Simulation summary

compound & symmetry & method & remark & result \\
\hline
V$_{3}$KO$_{8}$ & P2$_{1}$/m & r2SCAN & - & Pugh ratio (K/G) 2.16; P-wave velocity V$_{P}$ 3.77 km/s; v$_{t}$ 2.02 km/s; Debye-averaged speed of sound 2.25 km/s; Debye temperature θ$_{D}$ 283 K; minimum lattice thermal conductivity 0.77 W/m-K \\
Zn$_{4}$Ir & C2/c & r2SCAN & - & elastic constant C$_{46}$ -2.9 GPa \\
ZnRh$_{2}$Ba & R3m & r2SCAN & - & ratio of absorption cross-section to particle volume for a small sphere suspended in water at wavelengths of 400 to 700 nm 15 μm²/μm³; ratio of absorption cross-section to particle volume for a small sphere suspended in water at wavelengths of 700 to 1350 nm 4.6 μm²/μm³ \\
kröhnkite-type Na$_{2}$Cd(SO$_{4}$)$_{2}$·2H$_{2}$O & - & r2SCAN & - & oxygen 2p occupation number per atom 5.0; occupied O 2p band centre relative to the VBM -2.97 eV \\
YNi4CuSn2 & R-3m & r2SCAN & metallic, and in good metals electrons carry most of the heat & Pugh ratio (K/G) 3.14; P-wave velocity V$_{P}$ 4.54 km/s; v$_{t}$ 2.14 km/s; Debye-averaged speed of sound 2.41 km/s; Debye temperature θ$_{D}$ 288 K; minimum lattice thermal conductivity 0.79 W/m-K \\
SnHfSrBaO$_{6}$ & F$\bar{4}$3m & r2SCAN & - & atomic volume 14 Å³/atom \\
CsMn2SbCl8 & R32 & r²SCAN+U+rVV10 & - & VB1–VB2 splitting in the spin channel of the VBM 0.02 eV \\
Zn$_{2}$Cd$_{2}$Se$_{3}$Te & R3m & HSE06 & - & calculated band gap 1.3 eV \\